## PtS8Sn2Ti [No. 10]
r²SCAN+D3(BJ) results
directionally averaged hole effective mass (harmonic mean): 0.883 m₀

## MgZn3TeSe3 [Pm]
r2SCAN results
mean atomic volume: 25.1 Å3/atom

## RuZn2Zr3 [No. 164]
r2SCAN results
unscreened plasma frequency: 2.01 eV
square root of the mean-square Fermi velocity: 2.65 ×10⁵ m/s
ρ0λ product: 36.1 ×10⁻¹⁶ Ω m²
smallest principal plasma frequency: 1.66 eV
largest principal value of ωp: 2.16 eV
ρ0λ along the best axis: 32.1 ×10⁻¹⁶ Ω m²

## Dy5Mg24 [No. 217]
r2SCAN results
imaginary part of the interband dielectric function at 3 eV: 8.4
imaginary part of the interband dielectric function at 5 eV: 2.7

## monoclinic Ag2CO3(11-1), Ag-terminated, with 2 O beneath, from the bulk band edges
r2SCAN results
conduction band minimum below the vacuum level: 4.39 eV

## CuPd12Y4 [No. 229]
r2SCAN results
N(EF): 0.27 per eV per atom

## Ag4TiS5 [I4]
r2SCAN results
mn* parallel to the (001) plane: 0.40 m₀
effective mass of electrons along the crystallographic c axis: 7.7 m₀

## O6S2SiSn6 [No. 160]
LDA results
calculated band gap: 1.55 eV

## Cu2MgSSiTe3 [No. 8], hydrogen in an interstitial position (H_i), in the growth limit that most favours this defect
r²SCAN+rVV10 with HSE06 band edges results
defect formation energy at the valence band maximum (q = +1): 1.17 eV
defect formation energy at the valence band maximum (q = -1): 2.09 eV

## GdBiSe3 [R3m]
r²SCAN+rVV10 results
effective mass of electrons: 0.44 m₀

## Cu3Ni4O12Zn [No. 204]
r²SCAN+U results
highest O NQR frequency: 2.64 MHz

## Ba8O14PtSi2 [No. 12], p-type transport
HSE06 + spin-orbit coupling results
remark: The holes are so heavy that they may hop rather than move in bands, which the calculation assumes
Seebeck coefficient (1e+18 cm⁻³ doping, 900 K): 751 μV/K
Seebeck coefficient (1e+19 cm⁻³ doping, 900 K): 553 μV/K
Seebeck coefficient (1e+20 cm⁻³ doping, 900 K): 354 μV/K

## La4PTe3 [No. 139]
r²SCAN+rVV10 results
unscreened free-carrier plasma energy ħω_p: 4.09 eV
lowest principal unscreened plasma frequency: 2.97 eV
first (lowest) plasmon energy: 1.59 eV
energy width of the transparent range above the plasmon: 0.00 eV
solar absorptance αs (opaque): 57 %
visible light transmittance of a 10 nm film: 68 %

## Mg6PtSn2 [No. 71]
r2SCAN results
mean atoms-in-molecules (AIM) charge on Mg: 1.49 e
mean atoms-in-molecules (AIM) charge on Pt: -3.59 e
mean atoms-in-molecules (AIM) charge on Sn: -2.68 e

## Pd2RhSc2Sn3Y [No. 38]
r2SCAN results
electron occupation of the 4d subshell per palladium atom: 9.3
DOS-weighted average of E − EF over occupied Pd 4d states: -3.56 eV
electron occupation of the 5s subshell per tin atom: 1.4
DOS-weighted average of E − EF over occupied Sn 5s states: -7.97 eV
electron occupation of the 5p subshell per tin atom: 3.0
DOS-weighted average of E − EF over occupied Sn 5p states: -3.01 eV

## amorphous Hf65Ti19La16 oxide
r²SCAN+rVV10 results
remark: a learned potential made the glass; this method failed its lab check; its conductivities tend to be low
harmonic Allen-Feldman heat conductivity at 300 K: 0.803 W/m·K
coefficient of thermal diffusivity at 300 K: 0.326 mm²/s